DFT results

orthorhombic Mo4C3Si [Pmm2, #25] | SevenNet-l3i5 (machine-learned potential) | volume of the conventional unit cell (Z = 1): 91.97 Å³
perovskite CaMoO3 | r²SCAN+U | volume of the conventional unit cell (20 atoms): 240.0 Å³ | volume per atom: 12.00 Å³
orthorhombic Na2HgGe [Cmcm, #63] | r²SCAN+rVV10 | volume of the conventional unit cell: 395.8 Å³ | number of formula units Z: 4
Hf3NbC4 [P4/mmm] | PET-MAD-S 1.6 (machine-learned potential) | volume of the conventional unit cell: 96.90 Å³ | number of formula units Z: 1
hexagonal thallium monotelluride (TlTe) [P6_3/mmc, #194] | r²SCAN+rVV10 | volume of the conventional unit cell (Z = 4): 294.8 Å³
tetragonal Co8Li3ZnGe4 [I4/mmm, #139] | PET-OMat-S (machine-learned potential) | volume of the conventional unit cell (Z = 2): 371.3 Å³
rhombohedral RbTi3Bi3Te [R-3m, #166] | r²SCAN | volume of the conventional unit cell (hexagonal axes): 1329 Å³ | number of formula units Z: 6 | volume per atom: 27.69 Å³
monoclinic Hf2CoAs [P2_1/m, #11] | r²SCAN | volume of the conventional unit cell: 137.0 Å³ | number of formula units Z: 2
Li4CaZn [P-6m2] | r²SCAN | volume of the conventional unit cell (6 atoms): 130.6 Å³
tetragonal beryllium sulfide (BeS) [P4_2/mnm, #136] | r²SCAN | volume of the conventional unit cell: 120.7 Å³ | number of atoms in the cell: 8
InGa3P4 [R3m] | SevenNet-0 (machine-learned potential) | volume of the conventional unit cell (hexagonal axes): 532.2 Å³ | number of formula units Z: 3
Nb5V [C2/m] | PET-OMAD-S (machine-learned potential) | volume of the conventional unit cell (Z = 2): 201.8 Å³ | volume per atom: 16.82 Å³
monoclinic Al4P2AsSb [Cm, #8] | GFN1-xTB (tight binding) | volume of the conventional unit cell: 354.7 Å³ | number of formula units Z: 2
tetragonal NaLaZr2O6 [P4/mmm, #123] | GGA-PBEsol | volume of the conventional unit cell (Z = 1): 138.0 Å³ | volume per atom: 13.80 Å³
double perovskite Lu2NiMnO6 | GGA-PBE | volume of the conventional unit cell: 214.2 Å³ | number of formula units Z: 2 | volume per atom: 10.71 Å³
hexagonal NaTlCl2 [P6_3/mmc, #194] | r²SCAN+rVV10 | volume of the conventional unit cell: 209.8 Å³ | number of formula units Z: 2